DFT results

crystal & space group & functional & remark & K/μ & v$_{l}$ [km s⁻¹] & shear sound velocity [km s⁻¹] & average sound velocity [km s⁻¹] & θ$_{Debye}$ [K] & lower limit of lattice thermal conductivity [W/(m·K)] \\
\hline
La$_{3}$CoAg$_{2}$ intermetallic & Cmmm, #65 & r²SCAN & metallic, and in good metals electrons carry most of the heat & 2.77 & 3.18 & 1.57 & 1.76 & 176 & 0.39 \\
ScHf$_{5}$Si$_{4}$ (scandium hafnium silicide) & P4/m, #83 & r²SCAN & metallic, and in good metals electrons carry most of the heat & 1.40 & 5.34 & 3.23 & 3.57 & 405 & 0.95 \\
Ni3TeO6 & P21/c & r²SCAN+U & - & 1.85 & 6.56 & 3.68 & 4.10 & 560 & 1.6 \\
AlF3 & Pm-3m & r²SCAN & - & 1.62 & 9.11 & 5.30 & 5.88 & 773 & 2.1 \\
NdIr2Ge2 & P4/nmm & r²SCAN & metallic, and in good metals electrons carry most of the heat & 2.90 & 4.49 & 2.18 & 2.45 & 277 & 0.71 \\
Ag3NiF6 & P21/c & r²SCAN+U & - & 5.07 & 3.98 & 1.57 & 1.78 & 224 & 0.70 \\
SrLaAuSe$_{2}$S & Cmcm, #63 & r²SCAN+rVV10 & - & 2.09 & 3.68 & 1.99 & 2.22 & 224 & 0.49 \\
La$_{2}$Fe$_{9}$Al intermetallic & Cmmm, #65 & r²SCAN & metallic, and in good metals electrons carry most of the heat & 2.36 & 4.61 & 2.40 & 2.69 & 318 & 0.83 \\
ZnNiVO4 & C2221 & r²SCAN+U & - & 2.78 & 7.08 & 3.49 & 3.92 & 535 & 1.6 \\
Sc$_{3}$MnGa$_{3}$ intermetallic & C2/m, #12 & r²SCAN & metallic, and in good metals electrons carry most of the heat & 1.57 & 5.58 & 3.27 & 3.63 & 404 & 0.94 \\
SrGa$_{2}$Se$_{4}$ (strontium gallium selenide) & I422, #97 & r²SCAN+rVV10 & - & 1.58 & 3.71 & 2.17 & 2.41 & 240 & 0.50 \\
Ba2LaGeSe5 & Cmc21 & r²SCAN+rVV10 & metallic, and in good metals electrons carry most of the heat & 1.90 & 3.48 & 1.93 & 2.15 & 205 & 0.42 \\
V$_{5}$MoAl$_{2}$ intermetallic & I4/mmm, #139 & r²SCAN & metallic, and in good metals electrons carry most of the heat & 1.54 & 6.99 & 4.12 & 4.57 & 560 & 1.4 \\
Sr$_{2}$Ni$_{3}$CuSb$_{4}$ (strontium nickel copper antimonide) & P-4m2, #115 & r²SCAN & metallic, and in good metals electrons carry most of the heat & 2.56 & 4.14 & 2.10 & 2.35 & 254 & 0.61 \\
ordered Na$_{0.25}$Li$_{0.75}$NH$_{2}$ & I-4, #82 & r²SCAN & - & 2.28 & 5.36 & 2.82 & 3.15 & 452 & 1.4 \\
NaMg$_{3}$(HPO$_{4}$)$_{2}$(PO$_{4}$) & C2/c, #15 & r²SCAN & - & 1.78 & 7.83 & 4.44 & 4.94 & 682 & 2.0 \\
Li2Si2O5 & Ccc2 & r²SCAN & - & 1.57 & 7.88 & 4.62 & 5.13 & 681 & 1.9 \\
Au$_{5}$ZnSb (gold zinc antimonide) & P4/mmm, #123 & r²SCAN & metallic, and in good metals electrons carry most of the heat & 5.61 & 3.13 & 1.19 & 1.35 & 149 & 0.43 \\
C$_{18}$H$_{12}$AuS$_{12}$ & P-1, #2 & r²SCAN+rVV10 & metallic, and in good metals electrons carry most of the heat & 1.75 & 3.71 & 2.12 & 2.35 & 301 & 0.82 \\
YNiRu$_{2}$B (yttrium nickel ruthenium boride) & P4/mmm, #123 & r²SCAN & metallic, and in good metals electrons carry most of the heat & 1.93 & 6.10 & 3.38 & 3.76 & 466 & 1.2 \\
Co(H$_{3}$PO$_{4}$)$_{2}$(H$_{2}$PO$_{4}$)$_{2}$ & P-1, #2 & r²SCAN+U+rVV10 & - & 1.89 & 4.85 & 2.70 & 3.01 & 426 & 1.3 \\
La$_{2}$PdGa$_{10}$ intermetallic & I4/mmm, #139 & r²SCAN & metallic, and in good metals electrons carry most of the heat & 2.15 & 4.30 & 2.30 & 2.57 & 284 & 0.68 \\
YSn2Ge & P4/mmm & r²SCAN & metallic, and in good metals electrons carry most of the heat & 3.09 & 3.74 & 1.78 & 2.00 & 207 & 0.49 \\
NbRh5 & Cmmm & r²SCAN & metallic, and in good metals electrons carry most of the heat & 1.83 & 6.29 & 3.54 & 3.93 & 483 & 1.3 \\